Q: What does PET-OMat-S (machine-learned potential) give for AgScS2 (P3m1)?
A: The polycrystalline shear modulus in the Voigt-Reuss-Hill approximation is 21.27 GPa, the Hill Young's modulus EH is 57.81 GPa, the elastic constant C11 is 102.5 GPa, the elastic constant C12 is 45.04 GPa, the elastic constant C13 is 53.10 GPa and the elastic constant C33 is 108.2 GPa.

Task: estimate the PBEsol result for In₃GaAl₂As₆ (P3m1).
Answer: polycrystalline shear modulus in the Voigt-Reuss-Hill approximation 31.54 GPa, Hill Young's modulus EH 80.90 GPa, elastic constant C11 109.1 GPa, elastic constant C12 41.01 GPa, elastic constant C13 34.21 GPa and elastic constant C33 120.8 GPa

Task: estimate the PET-OMAD-S+D3(BJ) (machine-learned potential) result for ordered Ga₀.₅Al₀.₅S (P-6m2).
Answer: polycrystalline shear modulus in the Voigt-Reuss-Hill approximation 25.37 GPa, Hill Young's modulus EH 63.28 GPa, elastic constant C11 110.6 GPa, elastic constant C12 35.01 GPa, elastic constant C13 13.47 GPa and elastic constant C33 57.46 GPa

Q: What does Stillinger-Weber (force field) give for Hg₈Se₃STe₄ (C2)?
A: The polycrystalline shear modulus in the Voigt-Reuss-Hill approximation is 16.55 GPa, the Hill Young's modulus EH is 44.53 GPa, the maximum zone-centre vibrational frequency of the computational cell is 323.8 cm^-1, the excess enthalpy over a mechanical mixture of I-42d Hg₂SeTe and I-42d Hg₂STe is 0.861 meV per atom, the Poisson's ratio (Voigt–Reuss–Hill average) is 0.345 and the longitudinal wave speed cL in a polycrystal is 2.932 km/s.

Task: estimate the SevenNet-0 (machine-learned potential) result for Zn₃Al₂Se₆ (R3).
Answer: polycrystalline shear modulus in the Voigt-Reuss-Hill approximation 20.22 GPa, Hill Young's modulus EH 51.54 GPa, elastic constant C11 63.89 GPa, elastic constant C12 25.68 GPa, elastic constant C13 20.88 GPa and elastic constant C33 81.63 GPa

Task: estimate the PET-OMat-S (machine-learned potential) result for Fe₂BiSb₃F₁₆ (Cm).
Answer: polycrystalline shear modulus in the Voigt-Reuss-Hill approximation 15.98 GPa, Hill Young's modulus EH 41.17 GPa, maximum zone-centre vibrational frequency of the computational cell 517.3 cm^-1, excess enthalpy over a mechanical mixture of C2/m FeBi₂F₈ and C2/m FeSb₂F₈ 6.930 meV per atom, Poisson's ratio (Voigt–Reuss–Hill average) 0.288 and longitudinal wave speed cL in a polycrystal 3.351 km/s

Q: What does PBEsol give for Ag2InScO4 (P-3m1)?
A: The polycrystalline shear modulus in the Voigt-Reuss-Hill approximation is 35.49 GPa, the Hill Young's modulus EH is 97.67 GPa, the elastic constant C11 is 191.2 GPa, the elastic constant C12 is 71.89 GPa and the elastic constant C13 is 90.99 GPa.

Q: What does PET-OMAD-S (machine-learned potential) give for Ir₇Hg (Fm-3m)?
A: The polycrystalline shear modulus in the Voigt-Reuss-Hill approximation is 175.0 GPa, the Hill Young's modulus EH is 440.6 GPa, the elastic constant C11 is 479.7 GPa, the elastic constant C12 is 217.1 GPa, the elastic constant C44 is 212.1 GPa and the Poisson's ratio (Voigt–Reuss–Hill average) is 0.259.

Task: estimate the PET-OMAD-S (machine-learned potential) result for TiMoRu₆ (P4/mmm).
Answer: polycrystalline shear modulus in the Voigt-Reuss-Hill approximation 119.5 GPa, Hill Young's modulus EH 312.8 GPa, elastic constant C11 383.6 GPa, elastic constant C12 218.5 GPa, elastic constant C13 218.5 GPa and elastic constant C33 371.7 GPa

Task: estimate the HSEsol+SOC result for Pb₃MgO (Pm-3m).
Answer: polycrystalline shear modulus in the Voigt-Reuss-Hill approximation 9.35 GPa, Hill Young's modulus EH 26.65 GPa, elastic constant C11 108.2 GPa, elastic constant C12 33.87 GPa, elastic constant C44 1.74 GPa and Poisson's ratio (Voigt–Reuss–Hill average) 0.424

Task: estimate the MACE-MPA-0 (machine-learned potential) result for BaSr₂La₄O₉ (R3).
Answer: polycrystalline shear modulus in the Voigt-Reuss-Hill approximation 22.00 GPa, Hill Young's modulus EH 60.73 GPa, elastic constant C11 140.4 GPa, elastic constant C12 76.36 GPa, elastic constant C13 45.40 GPa and elastic constant C33 146.4 GPa

Q: What does PET-MAD-S 1.6 (machine-learned potential) give for PbGe₇ (P3m1)?
A: The polycrystalline shear modulus in the Voigt-Reuss-Hill approximation is 30.13 GPa, the Hill Young's modulus EH is 76.26 GPa, the elastic constant C11 is 94.89 GPa, the elastic constant C12 is 35.10 GPa, the elastic constant C13 is 28.84 GPa and the elastic constant C33 is 113.3 GPa.

Task: estimate the MACE-MPA-0 (machine-learned potential) result for K4NiPdS4 (C2/m).
Answer: polycrystalline shear modulus in the Voigt-Reuss-Hill approximation 17.25 GPa, Hill Young's modulus EH 44.24 GPa, Poisson's ratio (Voigt–Reuss–Hill average) 0.282, longitudinal wave speed cL in a polycrystal 4.296 km/s, transverse acoustic velocity vT in polycrystalline form 2.365 km/s and Debye temperature from elastic constants 271.2 K

Q: What does SevenNet-l3i5 (machine-learned potential) give for LaPd₂Ag₃ (P6/mmm)?
A: The polycrystalline shear modulus in the Voigt-Reuss-Hill approximation is 33.85 GPa, the Hill Young's modulus EH is 90.78 GPa, the elastic constant C11 is 135.7 GPa, the elastic constant C12 is 75.98 GPa, the elastic constant C13 is 66.47 GPa and the elastic constant C33 is 168.8 GPa.

Q: What does PET-OMat-S (machine-learned potential) give for CaMg3Bi2N6 (P1)?
A: The polycrystalline shear modulus in the Voigt-Reuss-Hill approximation is 42.92 GPa, the Hill Young's modulus EH is 111.6 GPa, the Poisson's ratio (Voigt–Reuss–Hill average) is 0.299, the longitudinal wave speed cL in a polycrystal is 5.285 km/s, the transverse acoustic velocity vT in polycrystalline form is 2.827 km/s and the Debye temperature from elastic constants is 374.3 K.

Q: What does PET-OMat-S (machine-learned potential) give for MnMo₄ (R-3m) (remark: not the ground state)?
A: The polycrystalline shear modulus in the Voigt-Reuss-Hill approximation is 96.94 GPa, the Hill Young's modulus EH is 253.6 GPa, the elastic constant C11 is 345.8 GPa, the elastic constant C12 is 155.4 GPa, the elastic constant C13 is 157.8 GPa and the elastic constant C33 is 343.9 GPa.